DFT results

Formula	Symmetry	Theory	Result
ordered Cs₀.₅K₀.₅TlCl₄	I4̄, No. 82	r²SCAN+rVV10	mean Bader charge on cesium atoms 0.87 e; mean Bader charge on potassium atoms 0.88 e; mean Bader charge on thallium atoms 1.37 e; mean Bader charge on chlorine atoms -0.56 e
R3c BiAlO3(11-20) on F-43m AlSb(110)	-	r²SCAN+rVV10	minimum distance across the interface d_min 1.76 angstrom
Ba6La2Ga4O15	Cc	r2SCAN	ΔHf -2.8 eV per atom
barium arsenide	P3̄m1, No. 164	r²SCAN+rVV10	K/G 2.22; speed of sound (longitudinal) 3.30 km/s; shear sound velocity 1.75 km/s; average sound velocity 1.96 km/s; Debye temp. 174 K; minimum lattice contribution to the thermal conductivity 0.34 W/(m K)